Computed values

* Na2Tl2IrO6 (space group C2/m): r2SCAN meta-GGA ΔE_hull 37 meV/atom, crystal binding energy relative to isolated atoms 3.89 eV per atom, electronic DOS g(EF) 0.25 per eV per atom, band-structure Sommerfeld coefficient γ_band 6.5 mJ/(mol K²), density ρ 7.90 g/cm³, formation enthalpy with spin-orbit coupling -1.107 eV per atom
* PdSi2 (space group Cmce, No. 64): r2SCAN meta-GGA ΔE_hull 222 meV/atom, crystal binding energy relative to isolated atoms 4.60 eV per atom, electronic DOS g(EF) 0.33 per eV per atom, band-structure Sommerfeld coefficient γ_band 2.31 mJ/(mol K²), density ρ 5.83 g/cm³
* MgAuZn2 (space group Cmcm, No. 63): r2SCAN meta-GGA ΔE_hull 41 meV/atom, crystal binding energy relative to isolated atoms 2.29 eV per atom, electronic DOS g(EF) 0.30 per eV per atom, band-structure Sommerfeld coefficient γ_band 2.84 mJ/(mol K²), density ρ 8.41 g/cm³, formation enthalpy with spin-orbit coupling -0.290 eV per atom
* ScV6Sn4 (space group R-3m, No. 166): r2SCAN meta-GGA ΔE_hull 31 meV/atom, crystal binding energy relative to isolated atoms 4.33 eV per atom, electronic DOS g(EF) 0.45 per eV per atom, band-structure Sommerfeld coefficient γ_band 11.6 mJ/(mol K²), density ρ 7.13 g/cm³, formation enthalpy with spin-orbit coupling -0.235 eV per atom
* NbMn2Pd8 (space group C2/m, No. 12): r2SCAN meta-GGA ΔE_hull 53 meV/atom, crystal binding energy relative to isolated atoms 4.55 eV per atom, electronic DOS g(EF) 0.49 per eV per atom, band-structure Sommerfeld coefficient γ_band 12.8 mJ/(mol K²), density ρ 10.58 g/cm³
* Li4Pt2AlGe (space group P-4m2, No. 115): r2SCAN meta-GGA ΔE_hull 14 meV/atom, crystal binding energy relative to isolated atoms 3.84 eV per atom, electronic DOS g(EF) 0.31 per eV per atom, band-structure Sommerfeld coefficient γ_band 5.92 mJ/(mol K²), density ρ 7.94 g/cm³, formation enthalpy with spin-orbit coupling -0.684 eV per atom
* Ba4In5Bi6 (space group Cmc21): r²SCAN+rVV10 ΔE_hull 61 meV/atom, crystal binding energy relative to isolated atoms 3.11 eV per atom, electronic DOS g(EF) 0.33 per eV per atom, band-structure Sommerfeld coefficient γ_band 11.9 mJ/(mol K²), density ρ 7.21 g/cm³, formation enthalpy with spin-orbit coupling -0.607 eV per atom
* Ca2Mg12Al7 (space group P-3): r2SCAN meta-GGA ΔE_hull 66 meV/atom, crystal binding energy relative to isolated atoms 2.42 eV per atom, electronic DOS g(EF) 0.36 per eV per atom, band-structure Sommerfeld coefficient γ_band 17.8 mJ/(mol K²), density ρ 2.05 g/cm³
* La4Pd3Ge (space group Pmm2, No. 25): r2SCAN meta-GGA ΔE_hull 26 meV/atom, crystal binding energy relative to isolated atoms 4.85 eV per atom, electronic DOS g(EF) 0.68 per eV per atom, band-structure Sommerfeld coefficient γ_band 12.80 mJ/(mol K²), density ρ 7.51 g/cm³
* VPd2Au5 (space group Pbam, No. 55): r2SCAN meta-GGA ΔE_hull 0.0 meV/atom, crystal binding energy relative to isolated atoms 3.90 eV per atom, electronic DOS g(EF) 0.33 per eV per atom, band-structure Sommerfeld coefficient γ_band 6.16 mJ/(mol K²), density ρ 15.68 g/cm³, formation enthalpy with spin-orbit coupling -0.161 eV per atom
* ScPd5Sn (space group P4/mmm, No. 123): r2SCAN meta-GGA ΔE_hull 11 meV/atom, crystal binding energy relative to isolated atoms 4.68 eV per atom, electronic DOS g(EF) 0.21 per eV per atom, band-structure Sommerfeld coefficient γ_band 3.57 mJ/(mol K²), density ρ 9.65 g/cm³, formation enthalpy with spin-orbit coupling -0.705 eV per atom
* Ir2MoIn (space group P4/mmm, No. 123): r2SCAN meta-GGA ΔE_hull 81 meV/atom, crystal binding energy relative to isolated atoms 5.82 eV per atom, electronic DOS g(EF) 0.47 per eV per atom, band-structure Sommerfeld coefficient γ_band 4.44 mJ/(mol K²), density ρ 15.69 g/cm³, formation enthalpy with spin-orbit coupling -0.231 eV per atom
* Y4NiPd3 (space group Pm, No. 6): r2SCAN meta-GGA ΔE_hull 11 meV/atom, crystal binding energy relative to isolated atoms 4.95 eV per atom, electronic DOS g(EF) 0.68 per eV per atom, band-structure Sommerfeld coefficient γ_band 12.80 mJ/(mol K²), density ρ 7.01 g/cm³
* CaMg4Cu2 (space group P42/mnm, No. 136): r2SCAN meta-GGA ΔE_hull 58 meV/atom, crystal binding energy relative to isolated atoms 2.45 eV per atom, electronic DOS g(EF) 0.39 per eV per atom, band-structure Sommerfeld coefficient γ_band 6.44 mJ/(mol K²), density ρ 3.00 g/cm³
* YZrCu4 (space group P4/mmm, No. 123): r2SCAN meta-GGA ΔE_hull 87 meV/atom, crystal binding energy relative to isolated atoms 4.36 eV per atom, electronic DOS g(EF) 0.32 per eV per atom, band-structure Sommerfeld coefficient γ_band 4.56 mJ/(mol K²), density ρ 7.38 g/cm³
* PrCuSb2 (space group P4/nmm, No. 129): r2SCAN meta-GGA (remark: 4f levels left out) ΔE_hull 0.0 meV/atom, electronic DOS g(EF) 0.32 per eV per atom, band-structure Sommerfeld coefficient γ_band 3.00 mJ/(mol K²), density ρ 7.60 g/cm³, formation enthalpy with spin-orbit coupling -0.775 eV per atom